Simulation summary

compound & space group & theory & result \\
\hline
TiVMoO6 & P42nm & r2SCAN+U & n-type DOS effective mass 5.2 m0; effective density of states for electrons at T = 300 K 3e+20 per cm³; CB1–CB2 separation within the CBM spin channel 0.08 eV; effective hole mass 2.3 m0; valence band DOS mass 4.7 m0; valence-band effective DOS at 300 K 2.5e+20 per cm³ \\
monoclinic K$_{3}$LaCe$_{2}$S$_{6}$ & C2/m & r2SCAN+rVV10 & n-type DOS effective mass 2.6 m0; effective density of states for electrons at T = 300 K 1.1e+20 per cm³; CB1–CB2 separation within the CBM spin channel 0.00 eV; spin splitting between the conduction band edges 0.11 eV; valence band DOS mass 14 m0; valence-band effective DOS at 300 K 1.3e+21 per cm³ \\